{"formula": "ScSi0.733Ga0.267", "sg": "Cmcm, #63", "case": "random-alloy phase", "xc": "DFT (r2SCAN)", "average volume per atom [A^3/atom]": 18.6}
{"formula": "ordered LuAl0.5Ga0.5WO6", "sg": "P-3, #147", "xc": "PET-OMAD-S (machine-learned potential)", "c44 [GPa]": 57.72, "νH": 0.218, "polycrystalline longitudinal sound velocity [km s⁻¹]": 4.623, "shear sound speed (polycrystalline) [km s⁻¹]": 2.777, "elastic Debye temperature θD [K]": 403.5}